Compound	Space group	System	Method	Remark	Result
orthorhombic ScSn	Cmcm	wavelength: 633, thickness: 10	r2SCAN, from the optical spectrum	-	free-carrier plasma frequency ω<sub>p</sub> 3.67 eV
hexagonal CaIr<sub>6</sub>Si<sub>4</sub>	P-6m2	-	DFT-r2SCAN	-	g(E<sub>F</sub>) 0.28 per eV per atom
tetragonal Li<sub>2</sub>ClF	P4/nmm	-	DFT-r2SCAN	-	number of electrons in occupied 3p states per Cl atom 5.7; barycentre of the filled part of the Cl 3p band referenced to the valence band edge E<sub>v</sub> -0.93 eV; number of electrons in occupied 2p states per F atom 5.8; barycentre of the filled part of the F 2p band referenced to the valence band edge E<sub>v</sub> -3.36 eV
tetragonal Ba<sub>4</sub>Bi<sub>2</sub>O	I4mm	missing oxygen atom	r2SCAN+rVV10 with HSE06 band edges	further charges may be stable	unpaired-spin count for q = +2 0.00; unpaired-spin count for q = +1 1